First-principles data

When Cu2SiTe2Se [Cmc21] is calculated with DFT-r2SCAN, the V_zz(Cu) is 1.80 ×10²¹ V/m², the (V_xx − V_yy)/V_zz at the Cu site is 0.30, the modulus of the copper nuclear quadrupole coupling e²Qq/h is 9.59 MHz, the highest ν_NQR(Cu) is 4.86 MHz, the V_zz(Si) is -3.21 ×10²¹ V/m² and the (V_xx − V_yy)/V_zz at the Si site is 0.76.

When tetragonal LaPt₂SbAs [P4/nmm] is calculated with DFT-r2SCAN, the V_zz(La) is -4.20 ×10²¹ V/m², the (V_xx − V_yy)/V_zz at the La site is 0.00, the modulus of the lanthanum nuclear quadrupole coupling e²Qq/h is 20.9 MHz, the highest ν_NQR(La) is 4.48 MHz, the V_zz(Sb) is 0.74 ×10²¹ V/m² and the (V_xx − V_yy)/V_zz at the Sb site is 0.00.

We ran r2SCAN+rVV10 on monoclinic RbK₃Ag₂Bi₂ [Pm] and found that its V_zz(Rb) is -2.70 ×10²¹ V/m², its (V_xx − V_yy)/V_zz at the Rb site is 0.32, its modulus of the rubidium nuclear quadrupole coupling e²Qq/h is 8.72 MHz, its highest ν_NQR(Rb) is 4.43 MHz, its V_zz(Ag) is -17.8 ×10²¹ V/m² and its (V_xx − V_yy)/V_zz at the Ag site is 0.16.

When monoclinic YPO₄·2H₂O [C2/c] is calculated with r2SCAN+rVV10, the V_zz(Y) is -2.85 ×10²¹ V/m², the (V_xx − V_yy)/V_zz at the Y site is 0.95, the V_zz(P) is -1.04 ×10²¹ V/m² and the (V_xx − V_yy)/V_zz at the P site is 0.62.

When tetragonal CaHfRh [P4/nmm] is calculated with DFT-r2SCAN, the V_zz(Ca) is -1.27 ×10²¹ V/m², the (V_xx − V_yy)/V_zz at the Ca site is 0.00, the modulus of the calcium nuclear quadrupole coupling e²Qq/h is 1.26 MHz, the highest ν_NQR(Ca) is 0.269 MHz, the V_zz(Hf) is 14.9 ×10²¹ V/m² and the (V_xx − V_yy)/V_zz at the Hf site is 0.00.

When LaMnF5 [C2/c] is calculated with r2SCAN+U, the V_zz(La) is -8.19 ×10²¹ V/m², the (V_xx − V_yy)/V_zz at the La site is 0.23, the modulus of the lanthanum nuclear quadrupole coupling e²Qq/h is 40.8 MHz, the highest ν_NQR(La) is 8.70 MHz, the V_zz(Mn) is 4.19 ×10²¹ V/m² and the (V_xx − V_yy)/V_zz at the Mn site is 0.82.

We ran DFT-r2SCAN on BaDyIO6 [P312] and found that its V_zz(Ba) is -6.76 ×10²¹ V/m², its (V_xx − V_yy)/V_zz at the Ba site is 0.00, its modulus of the barium nuclear quadrupole coupling e²Qq/h is 38.6 MHz and its highest ν_NQR(Ba) is 19.3 MHz.

We ran DFT-r2SCAN on monoclinic ordered LaGe₀.₂₅Si₀.₇₅ [Cm] and found that its V_zz(Ge) is -10.0 ×10²¹ V/m², its (V_xx − V_yy)/V_zz at the Ge site is 0.62, its modulus of the germanium nuclear quadrupole coupling e²Qq/h is 47.6 MHz and its highest ν_NQR(Ge) is 7.69 MHz.